## monoclinic CdAg4Si2S7 [Cc, No. 9], S-on-Si antisite (SSi), 4a (0.14, 0.19, 0.72), allowed μ_i giving the lowest defect ΔH_f
r2SCAN with HSE06 band edges results
remark: further charges may be stable
defect formation energy E^f for a mid-gap Fermi level: 1.19 eV

## monoclinic BiAc2Rb3S6 [C2/m, No. 12], Rb-site vacancy (VRb), 2a (0, 0, 0), allowed μ_i giving the lowest defect ΔH_f
r2SCAN+rVV10 with HSE06 band edges results
defect formation energy E^f for a mid-gap Fermi level: 0.38 eV

## monoclinic TiBa2S4 [P2_1/m, No. 11], Ba interstitial (Ba_i), in the growth regime where the defect forms most readily
r2SCAN+rVV10 with HSE06 band edges results
remark: further charges may be stable
defect formation energy E^f for a mid-gap Fermi level: 2.61 eV

## cubic La2SrO4 [Fd-3m, No. 227], F dopant on an O site (FO), in the growth regime where the defect forms most readily
r2SCAN with HSE06 band edges results
remark: further charges may be stable
defect formation energy E^f for a mid-gap Fermi level: -1.25 eV

## orthorhombic zinc gallium oxide (ZnGa2O4) [Imma, No. 74], N dopant on an O site (NO), 8i site at (0.24, 0.25, 1.0), under the growth conditions most favorable for the defect
r2SCAN with HSE06 band edges results
defect formation energy E^f for a mid-gap Fermi level: 2.27 eV

## tetragonal ZnCu2GeTe4 [I-4, No. 82], Cu-on-Zn antisite (CuZn), in the growth regime where the defect forms most readily
r2SCAN+rVV10 with HSE06 band edges results
defect formation energy E^f for a mid-gap Fermi level: 0.02 eV

## trigonal BaGeTeO6 [P312, No. 149], Al dopant on a Ge site (AlGe), in the growth regime where the defect forms most readily
r2SCAN with HSE06 band edges results
remark: further charges may be stable
defect formation energy E^f for a mid-gap Fermi level: 0.49 eV

## cubic perovskite CsCaF3 [Pm-3m], Ba on Cs's site, in the growth that favours it most
r2SCAN with HSE06 band edges results
remark: further charges may be stable
defect formation energy E^f for a mid-gap Fermi level: -2.22 eV

## tetragonal Sn2BeMgP4 [I-4, No. 82], H interstitial (H_i), in the growth regime where the defect forms most readily
r2SCAN with HSE06 band edges results
defect formation energy E^f for a mid-gap Fermi level: 1.49 eV

## Li4GeO4 [Cmcm], Li vacancy, site 8g at 0.15 0.27 0.25, in the growth that favours it most
r2SCAN with HSE06 band edges results
remark: further charges may be stable
defect formation energy E^f for a mid-gap Fermi level: -0.06 eV

## Al2CS [I-42d], Er on Al's site, in the growth that favours it most
r2SCAN with HSE06 band edges results
defect formation energy E^f for a mid-gap Fermi level: 2.71 eV

## orthorhombic strontium trisulfide (SrS3) [Aea2, No. 41], O dopant on a S site (OS), 8b lattice site, (x, y, z) = (0.14, 0.17, 0.64), growth limit where this defect forms most easily
r2SCAN+rVV10 with HSE06 band edges results
remark: further charges may be stable
defect formation energy E^f for a mid-gap Fermi level: 1.14 eV

## tetragonal GaAgSiSe4 [I-4, No. 82], Si-site vacancy (VSi), in the growth regime where the defect forms most readily
r2SCAN+rVV10 with HSE06 band edges results
remark: further charges may be stable
defect formation energy E^f for a mid-gap Fermi level: 2.22 eV

## Cu10Te4S13 [Cm], Nb on Te's site, site 2a at 0.7 0 0.47, in the growth that favours it most
r2SCAN with HSE06 band edges results
remark: further charges may be stable
defect formation energy E^f for a mid-gap Fermi level: 2.46 eV

## rhombohedral GST-124 (GeSb2Te4) [R3m, No. 160], Sb-site vacancy (VSb), 3a (0, 0, 0.24), allowed μ_i giving the lowest defect ΔH_f
r2SCAN+rVV10 with HSE06 band edges results
remark: Its formation energy is below zero at every Fermi level, so either the crystal takes up this defect in bulk, or a competing phase that would limit it isn't listed
defect formation energy E^f for a mid-gap Fermi level: -1.30 eV

## pyrite-type ruthenium ditelluride, H interstitial (H_i), in the growth regime where the defect forms most readily
r2SCAN with HSE06 band edges results
defect formation energy E^f for a mid-gap Fermi level: 0.65 eV